First-principles data

Within r2SCAN+U, rhombohedral CaLa2VO6 [R-3] is found to have a conventional cell volume (hexagonal axes, 30 atoms) of 398.7 Å³.
Within PET-MAD-S 1.6 (machine-learned potential), cubic SrNbF6 [Fm-3m] is found to have a unit cell volume (Z = 4) of 683.0 Å³ and a volume per atom of 21.34 Å³.
Within r²SCAN, orthorhombic Nb2Pd4TlGa [Pmmm] is found to have a volume of the conventional unit cell (8 atoms) of 131.2 Å³.
tetragonal BaAs2Nb2O9 [I4/mmm] was studied in MACE-MPA-0+D3(BJ) (machine-learned potential), where its unit cell volume equals 371.6 Å³ and its number of atoms in the cell equals 28.
Within r²SCAN, trigonal SrCa2Se3 [P-3m1] is found to have a unit cell volume of 166.0 Å³ and a number of formula units Z of 1.
Within GGA-PBEsol, monoclinic HfSnW2N4O4 [Cm] is found to have a conventional cell volume of 329.7 Å³ and a number of atoms in the cell of 24.
Within GGA-PBEsol, rhombohedral La4HfZr2O12 [R-3] is found to have a volume of the unit cell (hexagonal axes) of 765.6 Å³ and a number of formula units Z of 3.
rhombohedral La6TcO12 [R-3] was studied in r²SCAN, where its volume of the conventional unit cell (hexagonal axes) equals 910.3 Å³ and its number of atoms in the cell equals 57.
tetragonal CaLaPd5Si2 [P4/mmm] was studied in r²SCAN, where its unit cell volume equals 161.6 Å³ and its number of formula units Z equals 1.
Within r2SCAN+rVV10, orthorhombic HgO is found to have a cell volume of 133.9 Å³ and a number of atoms in the cell of 8.
Within GGA-PBEsol, rhombohedral MgGe2 [R-3m] is found to have a unit cell volume (hexagonal axes, 9 atoms) of 185.9 Å³.
Cd2Zn3S3Te2 [R3m] was studied in PET-OMat-S (machine-learned potential), where its conventional cell volume (hexagonal axes) equals 786.0 Å³, its number of formula units Z equals 3 and its volume per atom equals 26.20 Å³.
orthorhombic Sr2Y2AgAuSe6 [Amm2] was studied in MACE-MPA-0 (machine-learned potential), where its conventional cell volume (24 atoms) equals 621.7 Å³.
Li2TaNbO4 [I-4m2] was studied in r²SCAN, where its cell volume V equals 148.0 Å³ and its number of formula units Z equals 2.
Within GGA-PBEsol, sodalite-type Ca4Al6O13 is found to have a unit cell volume of 678.0 Å³, a number of formula units Z of 2 and a volume per atom of 14.74 Å³.
Within r²SCAN, monoclinic Rb2YReN4 [Pc] is found to have a cell volume V (Z = 2) of 336.6 Å³ and a volume per atom of 21.04 Å³.